Simulation summary

## ZrVGe (I4/mmm)
DFT-r2SCAN results
shear modulus μ: 85.4 GPa
elastic modulus (E): 211 GPa
Poisson coefficient: 0.24
calculated density: 6.94 g/cm3
bulk modulus (K): 132 GPa
universal elastic anisotropy index: 1.3

## rhombohedral Al3CrO6 (R3)
r2SCAN+U results
shear modulus μ: 152 GPa
elastic modulus (E): 379 GPa

## monoclinic CuScTe2 (C2/m)
r2SCAN+rVV10 results
shear modulus μ: 28.2 GPa
elastic modulus (E): 71.3 GPa
Poisson coefficient: 0.26
calculated density: 6.04 g/cm3
bulk modulus (K): 49.6 GPa
universal elastic anisotropy index: 0.37

## monoclinic LaLu3S6 (P2_1/m)
DFT-r2SCAN results
shear modulus μ: 39.6 GPa
elastic modulus (E): 102 GPa
Poisson coefficient: 0.28
calculated density: 6.20 g/cm3
bulk modulus (K): 78.4 GPa
universal elastic anisotropy index: 0.19

## triclinic La2GeO4(CO3) (P-1)
DFT-r2SCAN results
shear modulus μ: 43.4 GPa
elastic modulus (E): 114 GPa
Poisson coefficient: 0.31
calculated density: 5.36 g/cm3
bulk modulus (K): 96.6 GPa
universal elastic anisotropy index: 0.61

## tetragonal ScHf4N5 (I4/m)
DFT-r2SCAN results
shear modulus μ: 179 GPa
elastic modulus (E): 439 GPa
Poisson coefficient: 0.23
calculated density: 12 g/cm3
bulk modulus (K): 270 GPa
universal elastic anisotropy index: 0.22

## tetragonal V2AuAl (I4/mmm)
DFT-r2SCAN results
shear modulus μ: 55.1 GPa
elastic modulus (E): 146 GPa
Poisson coefficient: 0.33
calculated density: 9.10 g/cm3
bulk modulus (K): 142 GPa
universal elastic anisotropy index: 13

## triclinic Bi4CoFe3O12 (P1)
r2SCAN+U results
shear modulus μ: 45.2 GPa
elastic modulus (E): 119 GPa
Poisson coefficient: 0.32
calculated density: 8.37 g/cm3
bulk modulus (K): 106 GPa
universal elastic anisotropy index: 1.9

## tetragonal Ni3Zn (I4/mmm)
DFT-r2SCAN results
shear modulus μ: 80.1 GPa
elastic modulus (E): 211 GPa
Poisson coefficient: 0.32
calculated density: 9.09 g/cm3
bulk modulus (K): 192 GPa
universal elastic anisotropy index: 1.4

## A15 V3Ge (Pm-3n)
DFT-r2SCAN results
shear modulus μ: 66 GPa

## Mg2CoAuN (P4/mmm)
DFT-r2SCAN results
shear modulus μ: 67.1 GPa
elastic modulus (E): 169 GPa
Poisson coefficient: 0.26
calculated density: 7.75 g/cm3
bulk modulus (K): 113 GPa
universal elastic anisotropy index: 0.32

## tetragonal Ag5InSn2 (I4/mmm)
DFT-r2SCAN results
shear modulus μ: 13.6 GPa
elastic modulus (E): 38.5 GPa
Poisson coefficient: 0.42
calculated density: 9.31 g/cm3
bulk modulus (K): 79.1 GPa
universal elastic anisotropy index: 0.91

## C36 HfZn2 (P63/mmc)
DFT-r2SCAN results
shear modulus μ: 75.7 GPa
elastic modulus (E): 188 GPa
Poisson coefficient: 0.24
calculated density: 10.6 g/cm3
bulk modulus (K): 122 GPa
universal elastic anisotropy index: 0.00

## tetragonal Y2FeAl8 (P4/mmm)
DFT-r2SCAN results
shear modulus μ: 73.8 GPa
elastic modulus (E): 172 GPa
Poisson coefficient: 0.17
calculated density: 3.76 g/cm3
bulk modulus (K): 86.6 GPa
universal elastic anisotropy index: 0.00

## In3Se2S2 (C2/m)
DFT-PBEsol results
shear modulus μ: 29 GPa
elastic modulus (E): 71 GPa

## tetragonal Ag2Cd7S8 (I-4m2)
r2SCAN+rVV10 results
shear modulus μ: 13 GPa
elastic modulus (E): 36 GPa

## orthorhombic Ba(OCN)I (Pnma)
DFT-r2SCAN results
shear modulus μ: 14 GPa
elastic modulus (E): 37 GPa

## tetragonal Ag2MgSiS4 (I-42m)
DFT-r2SCAN results
shear modulus μ: 17.9 GPa
elastic modulus (E): 49.2 GPa
Poisson coefficient: 0.37
calculated density: 3.80 g/cm3
bulk modulus (K): 63.9 GPa
universal elastic anisotropy index: 0.43

## LuPtAs (P63/mmc)
DFT-r2SCAN results
shear modulus μ: 44.2 GPa
elastic modulus (E): 119 GPa
Poisson coefficient: 0.35
calculated density: 12.8 g/cm3
bulk modulus (K): 120 GPa
universal elastic anisotropy index: 0.65

## rhombohedral V3FeRu4 (R-3m)
DFT-r2SCAN results
shear modulus μ: 99.7 GPa
elastic modulus (E): 264 GPa
Poisson coefficient: 0.33
calculated density: 9.56 g/cm3
bulk modulus (K): 253 GPa
universal elastic anisotropy index: 0.13

## monoclinic Ta5W (C2/m)
DFT-r2SCAN results
shear modulus μ: 73.4 GPa
elastic modulus (E): 198 GPa
Poisson coefficient: 0.35
calculated density: 17.1 g/cm3
bulk modulus (K): 216 GPa
universal elastic anisotropy index: 0.02

## orthorhombic Rb2VO3 (Cmcm)
r2SCAN+U results
shear modulus μ: 29 GPa
elastic modulus (E): 74 GPa

## tetragonal Ta5WRu4 (P4/mmm)
DFT-r2SCAN results
shear modulus μ: 76.0 GPa
elastic modulus (E): 208 GPa
Poisson coefficient: 0.37
calculated density: 15.5 g/cm3
bulk modulus (K): 262 GPa
universal elastic anisotropy index: 0.66

## orthorhombic Ti6AlC4 (Cmcm)
DFT-r2SCAN results
shear modulus μ: 137 GPa
elastic modulus (E): 332 GPa
Poisson coefficient: 0.21
calculated density: 4.53 g/cm3
bulk modulus (K): 190 GPa
universal elastic anisotropy index: 0.19

## HgGa2SiSb4 (I-42m)
r2SCAN+rVV10 results
shear modulus μ: 31 GPa
elastic modulus (E): 78 GPa

## cementite-type Cr3C
DFT-r2SCAN results
shear modulus μ: 149 GPa
elastic modulus (E): 356 GPa
Poisson coefficient: 0.19
calculated density: 7.16 g/cm3
bulk modulus (K): 184 GPa
universal elastic anisotropy index: 0.58

## V2Fe3Al3 (Immm)
DFT-r2SCAN results
shear modulus μ: 92.5 GPa
elastic modulus (E): 222 GPa
Poisson coefficient: 0.20
calculated density: 5.67 g/cm3
bulk modulus (K): 123 GPa
universal elastic anisotropy index: 0.85

## monoclinic Ti8MoBi2 (C2/m)
DFT-r2SCAN results
shear modulus μ: 47.1 GPa
elastic modulus (E): 122 GPa
Poisson coefficient: 0.29
calculated density: 7.26 g/cm3
bulk modulus (K): 97.4 GPa
universal elastic anisotropy index: 0.33

## tetragonal Ag2AlBS4 (I-4)
r2SCAN+rVV10 results
shear modulus μ: 20 GPa
elastic modulus (E): 56 GPa

## monoclinic PdSb2S4 (P2_1/c)
r2SCAN+rVV10 results
shear modulus μ: 16.6 GPa
elastic modulus (E): 42.9 GPa
Poisson coefficient: 0.29
calculated density: 4.89 g/cm3
bulk modulus (K): 28.5 GPa
universal elastic anisotropy index: 2.9

## monoclinic GaIrS3 (P2_1/m)
r2SCAN+rVV10 results
shear modulus μ: 24.9 GPa
elastic modulus (E): 63.2 GPa
Poisson coefficient: 0.27
calculated density: 5.94 g/cm3
bulk modulus (K): 34.2 GPa
universal elastic anisotropy index: 4.1

## tetragonal PdAgSn4 (P4/mmm)
DFT-r2SCAN results
shear modulus μ: 11.8 GPa
elastic modulus (E): 33.6 GPa
Poisson coefficient: 0.42
calculated density: 7.92 g/cm3
bulk modulus (K): 73.1 GPa
universal elastic anisotropy index: 0.23